Computed values

At the r2SCAN + spin-orbit coupling level, monoclinic SnLi2Rb2O4 (C2/m) shows a valence spin splitting of 0.00 meV, a valence spin splitting coefficient α of 0.00 eV Å, a conduction spin splitting of 0.00 meV and a conduction spin splitting coefficient α of 0.00 eV Å.
At the GGA-PBEsol level, orthorhombic Cs5ClI4 (Immm) shows a mean electronic relative permittivity of 2.819 and a long-wavelength refractive index (mean over directions) of 1.679.
According to r²SCAN, the (001) surface plane of orthorhombic Zn8Ca3 (Immm) (Zn termination above Zn and Ca and, on the other side, Ca termination above Zn) has a mean surface energy of 1.06 J/m² and a mean tensile surface stress averaged over directions of -0.1 N/m.
At the r²SCAN level, Dy3InN (Pm-3m) shows a unscreened plasma energy of free electrons of 3.30 eV, a lowest plasmon of 0.74 eV, an interband onset of 1.11 eV, a width of clear window above plasmon of 0.36 eV, a sunlight absorbed by an opaque piece of 51 % and a daylight through a 10 nm film of 20 %.